Simulation summary

## tetragonal IrPt [P4/nmm]
r2SCAN results
theoretical density: 21.84 g cm⁻³
energy relative to the most stable decomposition products: 9 meV atom⁻¹
cohesive energy per atom: 6.36 eV/atom
D(E_F): 1.27 per eV per atom

## PdCu2Ag [P4/mmm]
r2SCAN results
theoretical density: 10.26 g cm⁻³
avg. NN distance r_NN: 2.641 Å
a: 4.003 Å
c lattice constant: 3.447 Å
⟨d_NN⟩ (Ag site, 12-fold coordination): 2.705 Å

## tetragonal ZrCuSiAs [P4/nmm]
optB86b-vdW results
theoretical density: 6.65 g cm⁻³
energy relative to the most stable decomposition products: -13 meV atom⁻¹
D(E_F): 0.16 per eV per atom

## cubic MoSi15F64 [P-43m]
rev-vdW-DF2 results
theoretical density: 2.24 g cm⁻³
energy relative to the most stable decomposition products: 14 meV atom⁻¹

## monoclinic BaInSe2 [P21/c]
r2SCAN+rVV10 results
theoretical density: 5.07 g cm⁻³

## rhombohedral PbSnZn2S4 [R3m]
PBEsol results
theoretical density: 6.097 g cm⁻³
avg. NN distance r_NN: 2.664 Å
a: 3.798 Å
c lattice constant: 38.26 Å
⟨d_NN⟩ (S site, 6-fold coordination): 2.719 Å

## monoclinic Ti8O9 [C2/m]
r2SCAN results
theoretical density: 5.17 g cm⁻³
energy relative to the most stable decomposition products: 146 meV atom⁻¹
cohesive energy per atom: 6.47 eV/atom
D(E_F): 0.26 per eV per atom

## FeAlBP3O12 [P63]
r2SCAN+U results
theoretical density: 3.14 g cm⁻³
energy relative to the most stable decomposition products: 9 meV atom⁻¹

## orthorhombic GaO [Pnnm]
rev-vdW-DF2 results
theoretical density: 4.89 g cm⁻³

## trigonal Bi2Te [P-3m1]
r2SCAN+rVV10 results
theoretical density: 8.63 g cm⁻³
cohesive energy per atom: 2.68 eV/atom
D(E_F): 0.042 per eV per atom

## orthorhombic InAlN2 [Pna21]
r2SCAN results
theoretical density: 5.54 g cm⁻³
energy relative to the most stable decomposition products: 14 meV atom⁻¹
cohesive energy per atom: 4.74 eV/atom

## Co4RuBe20Al4Si [R3m]
r2SCAN results
theoretical density: 4.12 g cm⁻³
energy relative to the most stable decomposition products: 9 meV atom⁻¹